Computed values

WNbB$_4$ [P6/mmm] by DFT (r2SCAN) -> unit cell volume 53.76 Å³, number of atoms in the cell 6
Lu6MnTe2 [P-62m] by DFT (r2SCAN) -> unit cell volume (9 atoms) 228.0 Å³, volume per atom 25.33 Å³
Sb2AlP2As [P-3m1] by SG4 -> unit cell volume 120.6 Å³, number of atoms in the cell 6
NbLuS4 [I4_1/a] by DFT (r2SCAN) -> unit cell volume 530.8 Å³, number of formula units Z 4, volume per atom 22.11 Å³
GaBSb2 [R3m] by DFT-PBEsol -> unit cell volume (hexagonal axes, Z = 3) 274.9 Å³
ZrInLiSe$_3$ [P2$_1$/m] by hybrid DFT (HSE06) -> unit cell volume (12 atoms) 305.0 Å³, volume per atom 25.42 Å³
Zr$_3$Sc$_5$ [Cmmm] by DFT (r2SCAN) -> unit cell volume (16 atoms) 383.7 Å³
ReTaB [P$\bar{6}$2m] by DFT (r2SCAN) -> unit cell volume (9 atoms) 112.8 Å³, volume per atom 12.53 Å³
Y$_6$SbTe$_3$S$_2$ [C2/m] by r2SCAN+rVV10 -> unit cell volume (Z = 2) 631.0 Å³
tricalcium dinitride [P6$_3$/mmc] by PBEsol+D3(BJ) -> unit cell volume 180.9 Å³, number of atoms in the cell 10
CaAl2Si2-type Cd$_2$BaAs$_2$ by r2SCAN+rVV10 -> unit cell volume 136.1 Å³, number of formula units Z 1
PbSrBa$_2$Te$_4$ [P2/m] by SCAN -> unit cell volume 319.7 Å³, number of formula units Z 1